Simulation summary

Ca2SiSe4 in No. 11; HSE; avg. 1NN shell distance (Se site): 2.258 angstrom